Simulation summary

When the palladium telluride Pd₂Te₃ (R-3m) is calculated with optB86b-vdW, the cell volume V (hexagonal axes) is 713.4 Å³ and the number of formula units Z is 6. When the Na-Li compound NaLi₅ (P-62m) is calculated with r²SCAN, the unit-cell volume is 143.3 Å³, the number of atoms in the cell is 6 and the volume per atom is 23.89 Å³. We ran SevenNet-0 (machine-learned potential) on the chromium indium chloride Cr₂InCl₆ (P-31m) and found that its cell volume (9 atoms) is 251.0 Å³. When rocksaline MgMoN₂ is calculated with HSE, the unit cell volume is 76.00 Å³ and the number of atoms in the cell is 8. When ZrGeO₄ (I-4m2) is calculated with r²SCAN+rVV10, the volume of the unit cell (Z = 2) is 148.9 Å³. When the tin germanide SnGe (Amm2) is calculated with GGA-PBEsol, the cell volume is 361.6 Å³ and the number of formula units Z is 8. When WRuCu2 (Amm2) is calculated with r²SCAN+SOC, the volume of the unit cell (16 atoms) is 210.7 Å³. We ran PET-MAD-S 1.6 (machine-learned potential) on GaAlAsBi (Pmm2) and found that its unit cell volume (Z = 1) is 109.0 Å³. When the Ti-Mo-Ru compound Ti₃MoRu₄ (P4/mmm) is calculated with r²SCAN, the cell volume V is 115.7 Å³ and the number of atoms in the cell is 8. We ran SevenNet-l3i5 (machine-learned potential) on Pd₂Ni₂SiGe₃ (Pm) and found that its volume of the conventional unit cell (8 atoms) is 119.2 Å³. We ran PET-MAD-S 1.6 (machine-learned potential) on the indium gallium arsenide InGaAs₂ (P-4m2) and found that its unit-cell volume is 204.5 Å³ and its number of formula units Z is 2. When the strontium manganese tungsten oxide Sr₂MnWO₆ (P2₁/c) is calculated with r²SCAN+U, the unit cell volume is 259.4 Å³, the number of formula units Z is 2 and the volume per atom is 12.97 Å³. We ran r²SCAN on the Zr-Ga compound Zr₂Ga (I4/mcm) and found that its volume of the unit cell (Z = 4) is 244.1 Å³. When cubic SrZrO3 (Pm-3m) is calculated with PET-MAD-S 1.6 (machine-learned potential), the conventional cell volume is 71.13 Å³, the number of atoms in the cell is 5 and the volume per atom is 14.23 Å³. When the potassium zirconium fluoride K₂ZrF₆ (Fm-3m) is calculated with HSE, the volume of the conventional unit cell (36 atoms) is 666.7 Å³ and the volume per atom is 18.52 Å³. When Si₃As₄ (Fd-3m) is calculated with LDA, the conventional cell volume (Z = 8) is 1083 Å³. We ran GGA-PBEsol on CaCuPN (P4/nmm) and found that its unit cell volume is 112.0 Å³ and its number of atoms in the cell is 8. When the Mg-Ni-Ag compound Mg₂NiAg₃ (R-3m) is calculated with HSE, the unit-cell volume (hexagonal axes, Z = 3) is 322.7 Å³. When Pb4SSe3 (P4/mmm) is calculated with PET-OMat-S (machine-learned potential), the conventional cell volume (8 atoms) is 234.5 Å³. When Ag₂Ga₂Te₃S (C2) is calculated with r²SCAN+rVV10, the unit cell volume is 441.9 Å³, the number of formula units Z is 2 and the volume per atom is 27.62 Å³. We ran r²SCAN+SOC on La₂SbTe (Cmme) and found that its volume of the conventional unit cell is 1113 Å³, its number of formula units Z is 8 and its volume per atom is 34.78 Å³. We ran r²SCAN+rVV10 on RbAgTe (P4/nmm) and found that its volume of the unit cell (Z = 2) is 192.4 Å³. When the thorium ruthenium silicide ThRu₃Si₂ (P6/mmm) is calculated with PET-MAD-S 1.6 (machine-learned potential), the conventional cell volume (6 atoms) is 97.53 Å³. We ran PET-MAD-S 1.6 (machine-learned potential) on the magnesium zinc selenide MgZnSe₂ (R-3m) and found that its cell volume V (hexagonal axes) is 236.9 Å³, its number of formula units Z is 3 and its volume per atom is 19.74 Å³. When the potassium cadmium chloride K₄CdCl₆ (R-3c) is calculated with HSE, the conventional cell volume (hexagonal axes, 66 atoms) is 1952 Å³. We ran GGA-PBEsol on Y₈InSb₃Te₄ (R-3m) and found that its conventional cell volume (hexagonal axes, 48 atoms) is 1369 Å³. When Ca2Pd2In (Immm) is calculated with r²SCAN, the unit cell volume (Z = 2) is 230.7 Å³. We ran GGA-PBE on the lanthanum iridium germanide LaIr₃Ge₂ (P6/mmm) and found that its conventional cell volume (Z = 1) is 109.0 Å³. When PbSnSeTe (R3m) is calculated with LDA, the cell volume V (hexagonal axes) is 344.8 Å³, the number of formula units Z is 3 and the volume per atom is 28.73 Å³. When the Ca-Cu-Cd compound Ca₃Cu₄Cd₄ (I-43m) is calculated with r²SCAN, the volume of the unit cell is 483.1 Å³, the number of formula units Z is 2 and the volume per atom is 21.96 Å³. We ran LDA on Cr₂(SO₄)₃ (R-3) and found that its cell volume V (hexagonal axes) is 1212 Å³ and its number of atoms in the cell is 102. We ran r²SCAN+D3(BJ) on Al4TeSe2S (P3m1) and found that its conventional cell volume (8 atoms) is 204.3 Å³.